| Compound | Space group | Functional | Result |
|---|---|---|---|
| PtCo$_{2}$Fe | No. 10 | DFT-PBEsol | unit cell volume (Z = 1) 48.43 Å³; volume per atom 12.11 Å³ |
| Ca2CdO3 | Immm | DFT-r2SCAN | unit cell volume 163.3 Å³; number of atoms in the cell 12; volume per atom 13.61 Å³ |
| Cu$_{4}$Sc$_{2}$Y$_{2}$O$_{4}$Te$_{3}$Se | No. 107 | SevenNet-0 (machine-learned potential) | unit cell volume 563.1 Å³; number of formula units Z 2; volume per atom 17.60 Å³ |
| AlB$_{3}$AsSb$_{3}$ | No. 25 | DFT-HSE06 | unit cell volume (Z = 1) 153.8 Å³ |
| LiNa$_{2}$Sb | No. 194 | mBEEF | unit cell volume 199.8 Å³; number of formula units Z 2; volume per atom 24.97 Å³ |
| HfEuF$_{7}$ | No. 11 | r²SCAN+rVV10 | unit cell volume (18 atoms) 287.5 Å³ |
| WCu$_{2}$La$_{4}$O$_{8}$Se$_{2}$ | No. 68 | DFT-r2SCAN | unit cell volume (Z = 4) 1121 Å³ |
| hexagonal Fe4TmB | P6/mmm, hexagonal | DFT-r2SCAN | unit cell volume (Z = 2) 153.8 Å³ |
| Pb$_{5}$C$_{4}$Ge | No. 119 | AM05 | unit cell volume (Z = 2) 431.4 Å³ |
| Fe4SeTe3 | P4mm | PBE+D3(BJ) | unit cell volume (8 atoms) 156.8 Å³ |
| NiTaTi$_{2}$ | No. 40 | DFT-PBEsol | unit cell volume (Z = 4) 238.6 Å³; volume per atom 14.91 Å³ |
| SnGeO$_{4}$ | No. 82 | DFT-r2SCAN | unit cell volume 224.4 Å³; number of formula units Z 2; volume per atom 18.70 Å³ |
| Mg8Cd8O15S | P1 | r²SCANh | unit cell volume 369.9 Å³; number of formula units Z 1; volume per atom 11.56 Å³ |
| InAlZr$_{4}$N$_{2}$ | No. 187 | PET-OMAD-S (machine-learned potential) | unit cell volume 132.4 Å³; number of formula units Z 1 |
| ZnTi$_{2}$N | No. 194 | DFT-r2SCAN | unit cell volume 104.0 Å³; number of formula units Z 2; volume per atom 13.00 Å³ |
| IrBeSbS$_{2}$ | No. 29 | r²SCAN+rVV10 | unit cell volume (20 atoms) 340.0 Å³ |
| BaCrO4 | Pnma | MS2 | unit cell volume (24 atoms) 369.1 Å³; volume per atom 15.38 Å³ |
| W2Ni | Fm-3m | EAM (force field) | unit cell volume (Z = 4) 202.8 Å³; volume per atom 16.90 Å³ |
| Ac2SeTeF2 | P-3m1 | SevenNet-l3i5 (machine-learned potential) | unit cell volume (6 atoms) 151.2 Å³ |
| BaPbZr2O6 | P4/mmm | DFT-PBE | unit cell volume 148.3 Å³; number of atoms in the cell 10 |
| Ti2ZrRh3 | P4/mmm | DFT-PBEsol | unit cell volume 91.96 Å³; number of formula units Z 1; volume per atom 15.33 Å³ |
| GaZn$_{2}$CuS$_{4}$ | No. 17 | DFT-r2SCAN | unit cell volume 305.1 Å³; number of atoms in the cell 16 |
| CdPb3S3Se | Pmmm | DFT-PBEsol | unit cell volume (8 atoms) 198.9 Å³ |
| MnZnSn4 | I4/mcm | DFT-r2SCAN | unit cell volume (Z = 4) 535.7 Å³ |
| CaLaCu4Ge4 | C2/m | PET-OMAD-S (machine-learned potential) | unit cell volume 345.0 Å³; number of atoms in the cell 20 |
| Sn$_{2}$ScKO$_{6}$ | No. 123 | DFT-PBEsol | unit cell volume 127.0 Å³; number of atoms in the cell 10 |
| VMnLiO$_{4}$ | No. 63 | r²SCAN+rVV10 | unit cell volume (28 atoms) 308.0 Å³ |
| CdCoMnSi | No. 99 | MACE-MPA-0 (machine-learned potential) | unit cell volume (4 atoms) 54.83 Å³; volume per atom 13.71 Å³ |
| Al$_{3}$Cu$_{2}$Co | No. 42 | DFT-PBEsol | unit cell volume (Z = 4) 320.3 Å³ |
| low quartz (SiO$_{2}$) | - | AM05 | unit cell volume (9 atoms) 120.4 Å³ |
| Ba3GaAs3 | Pnma | HSEsol | unit cell volume 1783 Å³; number of atoms in the cell 56 |
| Al$_{2}$Nb$_{3}$Ti$_{3}$C$_{4}$ | No. 156 | DFT-r2SCAN | unit cell volume (12 atoms) 157.0 Å³ |